Nb3In in Pm-3n, cubic was studied in PBEsol+DMFT, where its electronic heat capacity coefficient γ equals 21.316 mJ/(mol K²).

Within PBEsol+DMFT, RhAg7 in Fm-3m, cubic is found to have an electronic heat capacity coefficient γ of 9.128 mJ/(mol K²).

Within PBEsol+DMFT, HfPtVS6 in P-31m, trigonal is found to have an electronic heat capacity coefficient γ of 29.745 mJ/(mol K²).

The (10-10) surface of Mg3Y3RhPd2 in P-62m, hexagonal (12.6 Å slab) was studied in PBEsol+DMFT, where its electronic heat capacity coefficient γ equals 16.722 mJ/(mol K²).